crystal & symmetry & functional & result \\
\hline
Pt$_3$NiLa$_2$As$_4$ & P-4m2 & DFT-r2SCAN & N_5d(E$_F$) of La in states/(eV·La atom) 0.25; N_4f(E$_F$) of La in states/(eV·La atom) 0.066; N_3d(E$_F$) of Ni in states/(eV·Ni atom) 0.61; N_5d(E$_F$) of Pt in states/(eV·Pt atom) 0.18; N_4s(E$_F$) of As in states/(eV·As atom) 0.022; N_4p(E$_F$) of As in states/(eV·As atom) 0.21 \\
Pd$_6$Sr$_2$P$_3$ & P-62m & DFT-r2SCAN & imaginary part of the interband dielectric function at 0.5 eV 43; imaginary part of the interband dielectric function at 0.75 eV 34; imaginary part of the interband dielectric function at 1 eV 25; imaginary part of the interband dielectric function at 1.25 eV 26; imaginary part of the interband dielectric function at 1.5 eV 21; imaginary part of the interband dielectric function at 2 eV 17 \\